In4GaP4As (space group I-4m2, #119), at 1 GPa / GFN1-xTB (tight binding) / lowest optical phonon at the zone centre (negative if imaginary): 24.90 cm⁻¹
CsNO3 (space group Pmmn, #59) / r²SCAN / shear modulus: 10 GPa / Young's modulus: 26 GPa
Nb3V8Al (space group P3m1, #156), neutral aluminum-on-niobium antisite defect (Al_Nb) (next to 4 Nb and 12 V), 36-atom cell / HSE06 / density of states within about 0.4 eV of the Fermi level: 0.833 states/eV per atom
LaPd5Sb (space group R-3, #148) / r²SCAN+rVV10 / net magnetic moment: 0.00 μB/atom
Y4AlSbS9 (space group Aea2, #41) / r²SCAN / electron density of states mass: 4.2 m_e / effective density of conduction states at 300 K: 2.2e+20 per cm³ / distance to the next conduction band: 0.00 eV / hole mass: 4.3 m_e / hole density of states mass: 7.3 m_e / effective density of valence states at 300 K: 5e+20 per cm³
CaSn(CO3)2 (space group P1, #1) / HSE06 / formation energy: -1.81 eV/atom
Y2CuAl (space group Amm2, #38) / r²SCAN / interband ε2 (0.5 eV): 53 / interband ε2 (0.75 eV): 45 / interband ε2 (1 eV): 35 / interband ε2 (1.25 eV): 31 / interband ε2 (1.5 eV): 19 / interband ε2 (2 eV): 12
BaMgAl2Ga (space group F222, #22) / optB88-vdW (remark: doubtful: it includes the strain energy of another functional's geometry) / energy of mixing from BaMgGa3 and BaMgAl3 in the I-4m2 structure: 28.09 meV/atom